First-principles data

## LaPd₂Ge₃ in I4/mmm
r2SCAN results
volume: 19.8 Å³/atom

## Ga₂S₂BrI in Pmm2
MVS results
mean electron effective mass: 0.45 m_e